| Formula | Symmetry | Theory | Result |
|---|---|---|---|
| Cd2Hg2ZnSe2S3 | Cm | Stillinger-Weber (force field) | unit-cell volume 500.6 Å³; number of formula units Z 2 |
| Co7Fe | P-6m2, no. 187 | MEAM (force field) | unit-cell volume 89.45 Å³; number of formula units Z 1 |
| GaAl3PAs3 | R3m, no. 160 | LDA | unit-cell volume (hexagonal axes) 520.3 Å³; number of formula units Z 3; volume per atom 21.68 Å³ |
| PbLiTeF | P4/nmm, no. 129 | SevenNet-l3i5 (machine-learned potential) | unit-cell volume (8 atoms) 179.5 Å³; volume per atom 22.44 Å³ |
| Ni7Fe | P4/mmm, no. 123 | r²SCAN | unit-cell volume 85.36 Å³; number of atoms in the cell 8 |
| cubic Laves phase Cr2Nb | - | AM05 | unit-cell volume (24 atoms) 323.5 Å³ |
| ScV2H7 | P4/nmm | r²SCAN | unit-cell volume 133.2 Å³; number of formula units Z 2 |
| SnIn | Pm-3m, no. 221 | PW91 | unit-cell volume 55.65 Å³; number of formula units Z 1 |